DFT results

Formula, Symmetry, Theory, Remark, Result, measured
inverse spinel nickel ferrite, "Imma, No. 74", GGA-PBEsol, "in the model cell's axes, which needn't be the real crystal's", elastic constant C11 268 GPa; elastic constant C12 136 GPa; elastic constant C13 145 GPa; elastic constant C33 260 GPa; elastic constant C44 63.0 GPa; elastic constant C66 51.8 GPa, -
BaSbSi, "P-6m2, No. 187", PET-OMat-S (machine-learned potential), -, elastic constant C11 53.29 GPa; elastic constant C12 61.42 GPa; elastic constant C13 8.77 GPa; elastic constant C33 44.55 GPa; elastic constant C44 19.63 GPa, -
Zr3TaPt4Pd8, "I4/mmm, No. 139", EAM (force field), -, elastic constant C11 190.6 GPa; elastic constant C12 190.9 GPa; elastic constant C13 152.9 GPa; elastic constant C33 192.4 GPa; elastic constant C44 39.37 GPa, -
In, I4/mmm, revPBE+D3, "in the listed cell's axes, as a mean over any domains of the calculated Fm-3m structure; from a calculation that gave no moduli", elastic constant C11 52.5 GPa; elastic constant C12 32.9 GPa; elastic constant C13 43.5 GPa; elastic constant C33 41.9 GPa; elastic constant C44 9.8 GPa; elastic constant C66 -0.8 GPa, "C11 = 45.1 GPa (bct, single crystal, 300 K), C12 = 39.7 GPa (bct, single crystal, 300 K), C13 = 41.51 GPa (bct, single crystal, 300 K), C33 = 45.15 GPa (tetragonal, single crystal, 300 K, adiabatic), C44 = 6.6 GPa (tetragonal), C66 = 12.07 GPa (tetragonal, single crystal, 300 K, adiabatic)"
Mn5Si3O12 garnet, -, r2SCAN+D3, "D3 may have made this false; in the listed cell's axes, as a mean over any domains of the calculated I4_1/a structure", elastic constant C11 225 GPa; elastic constant C12 129 GPa; elastic constant C13 129 GPa; elastic constant C33 225 GPa; elastic constant C44 48.2 GPa; elastic constant C66 48.2 GPa, -
Sn6O, P-31m, PET-OMAD-S (machine-learned potential), -, elastic constant C11 67.63 GPa; elastic constant C12 56.23 GPa; elastic constant C13 51.45 GPa; elastic constant C33 72.61 GPa; elastic constant C44 1.80 GPa, -
CoNi2Cd3, "P4/mmm, No. 123", PET-OMat-S (machine-learned potential), -, elastic constant C11 112.8 GPa; elastic constant C12 116.0 GPa; elastic constant C13 103.9 GPa; elastic constant C33 123.7 GPa; elastic constant C44 73.66 GPa, -
PdNiSn, "P4/nmm, No. 129", MACE-MPA-0 (machine-learned potential), -, elastic constant C11 137.0 GPa; elastic constant C12 126.4 GPa; elastic constant C13 116.3 GPa; elastic constant C33 201.8 GPa; elastic constant C44 -15.44 GPa, -
K7TaO6, "R3, No. 146", GGA-PBEsol, doubtful: the cell is unstable against strain in DFT, elastic constant C11 -129.7 GPa; elastic constant C12 222.7 GPa; elastic constant C13 30.69 GPa; elastic constant C33 60.88 GPa; elastic constant C44 -3.17 GPa, -
ZrTaHf2, Fm-3m, MACE-MPA-0 (machine-learned potential), -, elastic constant C11 67.86 GPa; elastic constant C12 116.2 GPa; elastic constant C44 40.07 GPa, -
Mg7Si4O14(OH)2, C2, r2SCAN+D4, "in the model cell's axes, which needn't be the real crystal's", elastic constant C11 273 GPa; elastic constant C12 69.1 GPa; elastic constant C13 91.6 GPa; elastic constant C33 297 GPa; elastic constant C44 95.3 GPa; elastic constant C66 89.8 GPa, -